Computed values

| formula | space group | method | conventional cell volume (hexagonal axes) [Å³] | number of atoms in the cell |
|---|---|---|---|---|
| ZrMgN2 | No. 166 | PET-OMAD-S (machine-learned potential) | 135.7 | 12 |